formula; symmetry; case; functional; result
Ge3Se2S; C2/m; -; G0W0@HSE06 with spin-orbit coupling; "inversion energy by G0W0 (negative if inverted) 0.14 eV; margin of the class by G0W0 0.14 eV"
Mg5Hg3S7Se; P3m1; (0001) in-plane biaxial strain of +1%; r²SCAN; "lattice constant a 4.153 Å; lattice constant c 26.33 Å; density 4.335 g/cm³; mean distance to the nearest neighbour 2.486 Å; shortest distance from Se to its first shell of neighbours 2.537 Å; longest distance from Se to its first shell of neighbours 2.679 Å"
Fr2Rb2CdSb2; R-3m; -; r2SCAN+rVV10; distance to the next valence band 0.32 eV
Pd5Fe; Cmmm; (131) surface plane; r²SCAN; surface energy 1.58 J/m2
beryllium diphosphide; P41212; -; r²SCAN; "gap slope with pressure -16.9 meV/GPa; computed gap slope with log volume 1.48 eV; computed least direct gap slope with log volume 1.12 eV; hydrostatic bulk modulus 87.2 GPa"
TaHf2C3; Pnma; -; r²SCAN; "colour CIELAB (L*) 62; colour CIELAB (a*) -3; colour CIELAB (b*) -9; colour CIELAB (C*) 9"
NpCe2Cs3Te6; C2/m; -; r2SCAN+rVV10; computed band gap 0.96 eV
La2OS2; Ibam; -; r2SCAN shifted to the HSE06 gap; "computed onset above band gap 1.04 eV; onset of direct absorption at 10 per μm 4.10 eV; direct absorption at 589 nm 0.00 per μm; efficiency of an ideal solar cell 0.5 μm thick by direct absorption 4.9 %"